Calculations on YbAs in Fm-3m with r2SCAN0 (remark: in its own antiferromagnetic order) yield a total spin moment of 0.00 μB/formula unit.